DFT results

We ran DFT (r2SCAN) on Fe1 Rh5 Zn2 (I4/mmm) and found that its enthalpy of formation is -0.2 eV per atom.
When the (010) surface plane of arsenopyrite-type rhodium diphosphide (top layer P, then Rh) is calculated with DFT (r2SCAN), the work function φ is 5.2 eV.
When Ag3 Mg1 Sr2 Zn4 (P4̄m2) is calculated with DFT (r2SCAN), the compression modulus is 52 GPa.
We ran DFT (r2SCAN) on Hf1 In4 O8 (C2/m) and found that its minimum optical phonon frequency ω_min at the Γ point (imaginary modes negative) is 62.52 cm^-1, its relative permittivity εr (electronic contribution, averaged over directions) is 3.988 and its n_avg (long-wavelength limit, mean over directions) is 1.997.
We ran r²SCAN+rVV10 on Ca1 La2 Se4 (Fd3̄m) and found that its EFG asymmetry parameter η at the Se site is 0.00.
When I vacancy in ReI3 (P21/m) (site 4f at 0.15 0.59 0.98, in equilibrium with the phases into which the crystal would decompose) is calculated with r²SCAN+rVV10 with HSE06 band edges (remark: further charges may be stable), the defect formation energy ΔHD,q (q = +1, EF = EV) is 0.88 eV and the defect formation energy ΔHD,q (q = 0, EF = EV) is 1.59 eV.
When 1L-SnSb₂Te₄/1L-Sb₂Te₂Se is calculated with r²SCAN+rVV10 with HSE06 band edges (remark: this method failed a lab check: barrier for holes), the valence band lineup (Sb₂Te₂Se measured from SnSb₂Te₄) is -0.102 eV.
When ordered In₀.₅Al₀.₅Se (I4/mcm) (absolute temperature 300 K) is calculated with r²SCAN+rVV10, the intragranular κ_lat along the a axis (grain size 100 nm) is 0.74 W m-1 K-1, the lattice thermal conductivity along the b axis within a single 100 nm grain is 0.74 W m-1 K-1 and the lattice thermal conductivity along the c axis within a single 100 nm grain is 5.6 W m-1 K-1.